First-principles data

| Crystal | Symmetry | Case | Theory | (0/-) CTL above the VBM [eV] | (0/-) CTL below the CBM [eV] | (-/2-) CTL above the VBM [eV] | (-/2-) CTL below the CBM [eV] | (2-/3-) CTL above the VBM [eV] | (2-/3-) CTL below the CBM [eV] |
|---|---|---|---|---|---|---|---|---|---|
| tetragonal SnGa4Sb2Se | I-42m | Sb vacancy | r²SCAN+rVV10 with HSE06 band edges | 0.02 | 0.65 | 0.61 | 0.06 | 0.66 | 0.01 |